First-principles data

| Crystal | Symmetry | Functional | Remark | Result |
|---|---|---|---|---|
| HfNiSi | F-43m | r2SCAN | - | cell volume (12 atoms) 190.3 Å³ |
| ferroelectric LiTaO3 | R3c | SevenNet-0 (machine-learned potential) | - | cell volume (hexagonal axes, Z = 6) 326.6 Å³ |
| tetragonal SnMnBa | P4/nmm | r2SCAN | - | volume of the conventional unit cell 187.4 Å³; number of atoms in the cell 6; volume per atom 31.23 Å³ |
| Pt2InGa | P4/mmm | MACE-MPA-0 (machine-learned potential) | - | volume of the conventional unit cell 66.51 Å³; number of atoms in the cell 4 |
| calcite-type VBO3 | - | r2SCAN+U | - | volume of the conventional unit cell (hexagonal axes) 270.0 Å³; number of formula units Z 6 |
| trigonal ZnHgSeTe | P3m1 | PET-OMat-S+D3(BJ) (machine-learned potential) | - | unit-cell volume (4 atoms) 115.0 Å³; volume per atom 28.75 Å³ |
| hexagonal Al6Ga2Ni | P-62m | r2SCAN | - | cell volume V (9 atoms) 142.3 Å³ |
| trigonal Al3PtTi2 | P3m1 | MS-PBEl | - | cell volume V (6 atoms) 98.13 Å³ |
| LuN | Fm-3m | SevenNet-l3i5 (machine-learned potential) | - | conventional cell volume 107.5 Å³; number of atoms in the cell 8; volume per atom 13.44 Å³ |
| orthorhombic AgScSrTe3 | Cmcm | r2SCAN | - | unit-cell volume (24 atoms) 706.1 Å³ |
| monoclinic Pb7SnIr2 | Cm | r2SCAN | - | unit cell volume 527.5 Å³; number of atoms in the cell 20 |
| LiYBe2F8 | I-4m2 | HSE06 | - | unit cell volume 268.6 Å³; number of formula units Z 2 |
| orthorhombic Zn2Mg5S7 | Immm | SevenNet-l3i5 (machine-learned potential) | - | unit-cell volume (28 atoms) 493.0 Å³ |
| tetragonal NiV2B2 | P4/mbm | r2SCAN | - | unit cell volume 92.60 Å³; number of formula units Z 2; volume per atom 9.260 Å³ |
| BaOsFeO6 | P312 | PBEsol | doubtful | unit-cell volume (9 atoms) 126.4 Å³; volume per atom 14.05 Å³ |
| Al4HfZr2C6 | R-3m | PET-OMAD-S (machine-learned potential) | - | unit cell volume (hexagonal axes) 465.7 Å³; number of atoms in the cell 39 |